Q: What does r²SCAN+rVV10 give for the ThNBr homobilayer (remark: this method failed a lab check: normal stiffness)?
A: The kn is 41.2 GPa/nm.

Q: What does r²SCAN+rVV10 give for the GaS homobilayer?
A: The kn is 47.2 GPa/nm, the shear stiffness Ks is 12.9 GPa/nm and the interlayer gap between outermost atomic planes is 3.215 Å.